Simulation summary

r²SCAN gives Ca2(SO3)(SO4) (P-1) a formation energy relative to the convex hull of 96 meV atom⁻¹, an E_coh of 5.02 eV atom⁻¹ and a mass density of 2.96 g cm⁻³.